First-principles data

We ran DFT (r2SCAN) on HfV2Ru5Ge2 [R-3m] and found that its cell volume V (hexagonal axes, 30 atoms) is 421.2 Å³. When BaZrF6 [Cmme] is calculated with DFT (r2SCAN), the unit cell volume is 478.0 Å³ and the number of atoms in the cell is 32. When Li7Al [P-1] is calculated with HISS, the cell volume is 149.4 Å³ and the number of atoms in the cell is 8. We ran DFT (PBEsol) on Ti6TaAl5 [P2/m] and found that its volume of the conventional unit cell is 192.3 Å³ and its number of formula units Z is 1. We ran DFT (PBEsol) on MgPbBi2 [P4/mmm] and found that its unit-cell volume (Z = 1) is 113.1 Å³ and its volume per atom is 28.28 Å³. We ran DFT (r2SCAN) on Fe6Zn [Fmmm] and found that its conventional cell volume (28 atoms) is 336.0 Å³ and its volume per atom is 12.00 Å³. When NiAuBi3 [P21/m] is calculated with hybrid DFT (HSE06), the unit-cell volume (Z = 2) is 247.4 Å³. When NbMo8 [I4/mmm] is calculated with MACE-MPA-0 (machine-learned potential), the unit-cell volume (18 atoms) is 287.2 Å³ and the volume per atom is 15.96 Å³. When HfSn2S6 [R-3] is calculated with r2SCAN+D3(BJ), the cell volume V (hexagonal axes, 27 atoms) is 623.7 Å³. We ran DFT (PBEsol) on LaTaSbO6 [P312] and found that its unit cell volume is 129.6 Å³, its number of formula units Z is 1 and its volume per atom is 14.40 Å³. When zircon-type gadolinium vanadate is calculated with rev-vdW-DF2, the unit cell volume (Z = 4) is 331.7 Å³ and the volume per atom is 13.82 Å³. When Ba2MgAl2As4 [C2/m] is calculated with r2SCAN+rVV10, the volume of the unit cell is 456.9 Å³ and the number of atoms in the cell is 18. When TaNb3Mo4 [Pmm2] is calculated with HSEsol, the volume of the conventional unit cell is 132.0 Å³ and the number of formula units Z is 1. We ran DFT (PBEsol) on Nb3WO8 [C2/m] and found that its unit cell volume is 275.6 Å³ and its number of atoms in the cell is 24. When Y3Pd2Ag3 [P-62m] is calculated with r2SCAN+rVV10, the cell volume V (Z = 1) is 171.4 Å³. We ran PET-OMat-S (machine-learned potential) on W3Mo5N8 [Cm] and found that its volume of the unit cell is 325.6 Å³, its number of formula units Z is 2 and its volume per atom is 10.17 Å³.